Calculated properties

Cd₅SeS₄ in R3m, no. 160, holes; HSE06 + spin-orbit coupling; absolute Seebeck coefficient S(T = 900 K) at doping level N = 1e+18 cm⁻³: 579 uV/K; absolute Seebeck coefficient S(T = 900 K) at doping level N = 1e+19 cm⁻³: 383 uV/K; absolute Seebeck coefficient S(T = 900 K) at doping level N = 1e+20 cm⁻³: 202 uV/K; absolute Seebeck coefficient S(T = 900 K) at doping level N = 1e+21 cm⁻³: 84 uV/K
SrS2O7 in P-1, electrons; r2SCAN + spin-orbit coupling; absolute Seebeck coefficient S(T = 900 K) at doping level N = 1e+18 cm⁻³: -579 uV/K; absolute Seebeck coefficient S(T = 900 K) at doping level N = 1e+19 cm⁻³: -382 uV/K; absolute Seebeck coefficient S(T = 900 K) at doping level N = 1e+20 cm⁻³: -193 uV/K; absolute Seebeck coefficient S(T = 900 K) at doping level N = 1e+21 cm⁻³: -45 uV/K
In₂CaO₄ in Pnma, no. 62, holes; r2SCAN + spin-orbit coupling; absolute Seebeck coefficient S(T = 900 K) at doping level N = 1e+18 cm⁻³: 875 uV/K; absolute Seebeck coefficient S(T = 900 K) at doping level N = 1e+19 cm⁻³: 677 uV/K; absolute Seebeck coefficient S(T = 900 K) at doping level N = 1e+20 cm⁻³: 478 uV/K; absolute Seebeck coefficient S(T = 900 K) at doping level N = 1e+21 cm⁻³: 280 uV/K
Hg₃Cs₂Ge₂S₈ in P1̄, no. 2, electrons; HSE06 + spin-orbit coupling; absolute Seebeck coefficient S(T = 900 K) at doping level N = 1e+18 cm⁻³: -533 uV/K; absolute Seebeck coefficient S(T = 900 K) at doping level N = 1e+19 cm⁻³: -338 uV/K; absolute Seebeck coefficient S(T = 900 K) at doping level N = 1e+20 cm⁻³: -171 uV/K; absolute Seebeck coefficient S(T = 900 K) at doping level N = 1e+21 cm⁻³: -72 uV/K